* PtAlF6 (C2/m): hybrid DFT (HSE06) N(E) within ~0.2 eV of EF 0.650 states/eV per atom